r²SCAN predicts that Zn6CuRh (Pmm2, #25) has an elastic constant (C44) of 34.0 GPa, an elastic constant (C55) of 58.4 GPa and an elastic constant (C66) of 40.4 GPa.

r²SCAN + spin-orbit coupling gives electrons as charge carriers in 3R-calcium digermanide (remark: The undoped crystal's own electrons and holes change the coefficient by 10 μV/K or more up to 10²¹ per cm³ at 300 K, up to 10²¹ at 600 K and up to 10²¹ at 900 K, and the second set's often at heavier doping and lower temperature too. Those values hang on the overlap, and on giving electrons and holes the same relaxation time. r2SCAN can close a real gap) a highest power factor over relaxation time (300 K) of 5.9 ×10¹⁰ W/(m K² s), a highest power factor over relaxation time (600 K) of 24 ×10¹⁰ W/(m K² s) and a highest power factor over relaxation time (900 K) of 47 ×10¹⁰ W/(m K² s).

r²SCAN predicts that Ru7Co (P-6m2, #187) has a shear modulus of 173 GPa, a Young's modulus of 439 GPa, a Poisson ratio of 0.27, a density of 12.1 g/cm³, a hydrostatic bulk modulus of 313 GPa and a universal anisotropy index of 0.06.

r²SCAN0 predicts that Cs2HgCl4 (Pnma) (remark: from a calculation that gave no moduli) has an elastic constant C11 of 32.4 GPa, an elastic constant C12 of 7.6 GPa, an elastic constant C13 of 6.6 GPa, an elastic constant C33 of 11.6 GPa, an elastic constant C44 of -0.5 GPa and an elastic constant C66 of 2.0 GPa.